Computed values

Formula	Space group	System	Functional	Result
Rb2MnFeH6	P-3m1, No. 164	-	DFT (r2SCAN)	effective mass of electrons 1.10 m₀
CaPtCu2	R3m, No. 160	-	PET-OMat-S (machine-learned potential)	min. optical phonon freq. at Γ (imag. as negative) 66.92 cm⁻¹
LaYAg2Sn2	P3m1, No. 156	119Sn Mössbauer parameters	DFT (r2SCAN)	mean IS (vs. CaSnO3 or SnO2) 1.76 mm/s
C14H15ClN2OPd	P-1	-	r2SCAN+rVV10	principal EFG component Vzz at the O site 20.8 ×10²¹ V/m²; quadrupole asymmetry parameter for oxygen 0.74; size of the O NMR quadrupolar coupling CQ 12.9 MHz; highest nuclear quadrupole resonance frequency of oxygen 3.55 MHz; principal EFG component Vzz at the Cl site 8.56 ×10²¹ V/m²; quadrupole asymmetry parameter for chlorine 0.30